With r2SCAN meta-GGA, we obtain for B5Fe63P18Si14 amorphous alloy (remark: a learned potential made the glass; this method failed its lab check) a phonon contribution to the thermal conductivity at 300 K of 0.80 W/mK. Calculations on B37Co5W58 amorphous alloy with r2SCAN meta-GGA (remark: a learned potential made the glass; this method failed its lab check) yield a phonon contribution to the thermal conductivity at 300 K of 0.52 W/mK. With r2SCAN meta-GGA, we obtain for amorphous Co81B19 (remark: a learned potential made the glass; this method failed its lab check) a phonon contribution to the thermal conductivity at 300 K of 0.97 W/mK. With r2SCAN meta-GGA, we obtain for B29C9Co62 amorphous alloy (remark: a learned potential made the glass; this method failed its lab check) a phonon contribution to the thermal conductivity at 300 K of 0.88 W/mK. With r2SCAN meta-GGA, we obtain for Co51Fe29P20 amorphous alloy (remark: a learned potential made the glass; this method failed its lab check) a phonon contribution to the thermal conductivity at 300 K of 0.88 W/mK. Calculations on amorphous Mo55Ni34Co11 with r2SCAN meta-GGA (remark: a learned potential made the glass; some cells are partly ordered; this method failed its lab check) yield a phonon contribution to the thermal conductivity at 300 K of 0.84 W/mK.